Simulation summary

NiAgCu4 (P-3m1)
functional: PBEsol+DMFT
linear specific heat coefficient γ: 9.684 mJ/(mol K²)

Co2TiCu2 (R-3m)
functional: PBEsol+DMFT
linear specific heat coefficient γ: 16.965 mJ/(mol K²)